DFT-r2SCAN run on BaPtZn3 (Imma, no. 74) finished: absorptive part of the interband relative permittivity at 3 eV = 10, absorptive part of the interband relative permittivity at 5 eV = 5.6
DFT-HSE06 run on CaMoF5 (C2/c, no. 15) finished: largest magnitude of the magnetisation integrated over one Mo-centred atomic sphere = 1.71 Bohr magnetons
DFT-r2SCAN run on Cs2SrMnI4Br2 (I4/mmm) (remark: doubtful) finished: effective mass of electrons = 1.53 m₀
r²SCAN+rVV10 run on Hg2CrTa2S6 (C2/m, no. 12) finished: density of states at the Fermi energy including spin-orbit interaction = 0.22 per eV per atom
DFT-r2SCAN run on AgNi2S3 (P-3m1) finished: 11 component of the elastic stiffness tensor in Voigt notation = 143 GPa, 12 component of the elastic stiffness tensor in Voigt notation = 49.8 GPa, 13 component of the elastic stiffness tensor in Voigt notation = 51.2 GPa, 33 component of the elastic stiffness tensor in Voigt notation = 85.6 GPa, 44 component of the elastic stiffness tensor in Voigt notation = 15.3 GPa, 14 component of the elastic stiffness tensor in Voigt notation = 6.9 GPa
DFT-r2SCAN run on ZrCo4Ni (F-43m, no. 216) finished: relative change in magnetic moment per unit volumetric strain, (dM/M)/(dV/V) = 0.88
r²SCAN+rVV10 run on Fm-3m Pt(110) on Fm-3m Ac(100), fit 4 finished: W_sep = 4.71 J/m^2, shortest film–substrate distance = 2.88 Å, ΔΦ (Pt relative to Ac) = 2.82 eV
DFT-r2SCAN run on BiIn2IrO8 (Cmmm), at 600 K finished: κ_L,a = 6.9 W/(m K), κ_ph ∥ b = 4.7 W/(m K), lattice thermal conductivity along the c axis = 9.1 W/(m K)
DFT-r2SCAN run on MoRh2Pt (Ama2, no. 40) finished: bulk resistivity times mean free path along the axis where the product is largest = 16.8 ×10⁻¹⁶ Ω m²
DFT-r2SCAN run on CeNi2Si2 (I4/mmm) finished: magnetization M = 0.10 μB/atom
PET-OMAD-S (machine-learned potential) run on In4Al2P3As3 (R3, no. 146) finished: volume = 24.9 Å³/atom
DFT-r2SCAN run on Ba5Ga2Al3Sn (10-10) (P-6m2, no. 187), top layer half a plane of Ba, then Al finished: electron work function = 2.19 eV